DFT results

TiAlN2 (001) [rock salt (100)] with a V3B2 (100) overlayer by r2SCAN+rVV10 -> separation work 4.39 J/m², shortest film–substrate distance 2.03 angstrom, contact potential difference (CPD) 1.99 eV
Pnma NaMgF3(010) on Pbca HfO2(010) by r2SCAN+rVV10 -> separation work 1.97 J/m², shortest film–substrate distance 1.94 angstrom, interfacial dipole shift -1.44 eV
NiAl (110)/HfSi (111) by r2SCAN+rVV10 -> ideal work of separation (W_sep) 2.87 J/m², adhesion work (no more than twice the surface energy of the metal) 2.87 J/m², contact angle 64 deg, interface spacing 1.32 angstrom
Al3Sc(111) on Al-ended Nb2AlC(0001) (211 MAX structure) by r2SCAN+rVV10 -> ideal work of separation (W_sep) 2.59 J/m², adhesion work (no more than twice the surface energy of the metal) 2.59 J/m², contact angle 44 deg, interface spacing 2.40 angstrom
BiTaO4 (110) with a triclinic HfZrO4 (101) [baddeleyite (-101)] overlayer by r2SCAN+rVV10 -> separation work 1.65 J/m², shortest film–substrate distance 2.01 angstrom, interfacial dipole shift -0.03 eV
I-42m Cu2WS4(001) on R3m MoS2(0001) by r2SCAN+rVV10 -> separation work 0.286 J/m², shortest film–substrate distance 3.40 angstrom, interfacial dipole shift -0.0642 eV
Cu2HgSiS4 (010) with a MgB2 (0001) overlayer by r2SCAN+rVV10 (remark: this method failed a lab check: work of separation) -> separation work 1.04 J/m²
P63/mmc Cd(10-11) on Fm-3m CoO(100) by r2SCAN+rVV10 (remark: this method failed a lab check: work of separation) -> separation work 0.98 J/m²
C2/m TiO(20-1) on P4/nmm LaOCl(001) by r2SCAN+rVV10 (remark: this method failed a lab check: work of separation) -> separation work 0.50 J/m²
Ag (111)/Ti-ended TiB2 (0001) by r2SCAN+rVV10 -> ideal work of separation (W_sep) 3.36 J/m², adhesion work (no more than twice the surface energy of the metal) 2.48 J/m², contact angle 0 deg, interface spacing 2.26 angstrom
NiAl (110)/Ti-ended Ti2AlN (0001) by r2SCAN+rVV10 -> ideal work of separation (W_sep) 4.40 J/m², adhesion work (no more than twice the surface energy of the metal) 4.00 J/m², contact angle 0 deg, interface spacing 2.16 angstrom
Ir (111)/LiTaO3 (10−10) by r2SCAN+rVV10 (remark: this method failed a lab check: a work of adhesion's change between two substrates) -> ideal work of separation (W_sep) 1.34 J/m², adhesion work (no more than twice the surface energy of the metal) 1.34 J/m², contact angle 123 deg
Rb2Te (111) with a ThO2 (111) overlayer by r2SCAN+rVV10 -> separation work 0.24 J/m², shortest film–substrate distance 2.86 angstrom, interfacial dipole shift 1.01 eV
Cu2ZnGeTe4 (001) with a HoNiSb (100) overlayer by r2SCAN+rVV10 -> separation work 2.09 J/m², shortest film–substrate distance 2.35 angstrom
C2/c Y2MoO6(100) on I4/mmm Ca4Sb2O(001) by r2SCAN+rVV10 -> separation work 1.04 J/m², shortest film–substrate distance 2.24 angstrom, interfacial dipole shift -0.145 eV
BaSnO3 (100) with a CaAgAs (10-10) overlayer by r2SCAN+rVV10 -> separation work 2.17 J/m², shortest film–substrate distance 2.30 angstrom, interfacial dipole shift -1.13 eV